[SevenNet-l3i5+D3(BJ) (machine-learned potential)] tetrabromosilane (SiBr4) (space group I-43m): unit cell volume (Z = 2) = 392.5 Å³, volume per atom = 39.25 Å³
[PBEsol] niobium titanium oxide (Nb3TiO8) (space group C222): unit cell volume (Z = 2) = 277.2 Å³, volume per atom = 11.55 Å³
[r2SCAN+D3(BJ)] SnGeO3 (space group P21/m) (remark: doubtful: it relaxed to a cell whose proportions differ from the given one's by over 8%): unit cell volume = 136.4 Å³, number of atoms in the cell = 10
[LDA] platinum monogermanide (PtGe) (space group P63/mmc): unit cell volume (Z = 2) = 66.19 Å³, volume per atom = 16.55 Å³
[PET-OMat-S (machine-learned potential)] GdZnAsO (space group P4/nmm): unit cell volume (8 atoms) = 144.2 Å³, volume per atom = 18.02 Å³
[r2SCAN+rVV10] W-Ru-Ni compound W2RuNi (space group I4/mmm): unit cell volume (8 atoms) = 110.4 Å³
[PBEsol] indium lithium oxide (InLiO) (space group C2/m): unit cell volume (24 atoms) = 391.3 Å³
[r2SCAN] Mg-Li compound Mg5Li (space group P-62m): unit cell volume = 132.0 Å³, number of atoms in the cell = 6, volume per atom = 22.00 Å³
[r2SCAN] Ga3N2 (space group P3m1): unit cell volume = 1035 Å³, number of atoms in the cell = 80
[r2SCAN+U+rVV10] lithium molybdenum bromide (LiMoBr6) (space group C2/m): unit cell volume (Z = 2) = 440.8 Å³, volume per atom = 27.55 Å³
[AM05] ordered Zr0.5Ti0.5Cu2In (space group P4/mmm): unit cell volume = 122.6 Å³, number of atoms in the cell = 8
[PBE] cesium lithium beryllium chloride (CsLiBeCl4) (space group Ama2): unit cell volume (28 atoms) = 849.2 Å³
[OFR2] L12 Ir3Nb: unit cell volume (4 atoms) = 58.79 Å³, volume per atom = 14.70 Å³
[r2SCAN+U] strontium lanthanum nickel oxide (Sr2La2Ni2O7) (space group C2/m): unit cell volume (Z = 2) = 363.2 Å³
[LDA] Fe-Ir-Ga compound FeIr2Ga3 (space group P4/mmm): unit cell volume (Z = 1) = 76.62 Å³, volume per atom = 12.77 Å³
[MACE-MPA-0 (machine-learned potential)] Cd3Dy (space group Fm-3m) (remark: not the ground state): unit cell volume = 369.3 Å³, number of formula units Z = 4
[PET-OMat-S (machine-learned potential)] AlB2-type niobium diboride: unit cell volume (Z = 1) = 28.05 Å³
[PBE+D3(BJ)] Ag2H2PCl (space group Pm): unit cell volume = 104.6 Å³, number of formula units Z = 1, volume per atom = 17.43 Å³
[PBEsol] titanium silver fluoride (TiAgF6) (space group P-1): unit cell volume (8 atoms) = 113.1 Å³, volume per atom = 14.14 Å³
[r2SCAN] barium strontium tungsten oxide (Ba2SrWO6) (space group R-3): unit cell volume (hexagonal axes) = 475.5 Å³, number of formula units Z = 3
[r2SCAN] Th-Ru compound Th7Ru3 (space group P63mc): unit cell volume (Z = 2) = 541.6 Å³
[r2SCAN+D4] P4TeS4 (space group P-1): unit cell volume (Z = 2) = 474.7 Å³
[PBE+D3(BJ)] AlInAsSb (space group P3m1): unit cell volume = 115.9 Å³, number of formula units Z = 1
[SevenNet-0 (machine-learned potential)] strontium scandium tantalum oxide (Sr2ScTaO6) (space group Amm2): unit cell volume = 273.8 Å³, number of formula units Z = 2